Computed values

[GGA-PBE] monoclinic CoZn2Cd2MgO6 (space group Cm, no. 8): unit-cell volume = 327.5 Å³, number of atoms in the cell = 24
[rev-vdW-DF2] 1T-TiTe2 (space group P-3m1): unit-cell volume (Z = 1) = 79.43 Å³
[r²SCAN] monoclinic Y2SmLi3S6 (space group C2/m, no. 12): unit-cell volume (Z = 2) = 498.7 Å³, volume per atom = 20.78 Å³
[LDA] orthorhombic AlIn3P3As (space group Amm2, no. 38): unit-cell volume = 311.8 Å³, number of formula units Z = 2
[LDA] tetragonal Pb2Sc2Ca2O (space group I4/mmm, no. 139): unit-cell volume (14 atoms) = 307.6 Å³, volume per atom = 21.97 Å³
[r²SCAN] rhombohedral Th2SbI2 (space group R-3m, no. 166): unit-cell volume (hexagonal axes, Z = 3) = 576.6 Å³
[GGA-PBE] orthorhombic Os5Zr4Si3 (space group Amm2, no. 38): unit-cell volume (Z = 2) = 390.7 Å³, volume per atom = 16.28 Å³
[r²SCAN] L21 SnMnPd2: unit-cell volume (Z = 4) = 260.8 Å³, volume per atom = 16.30 Å³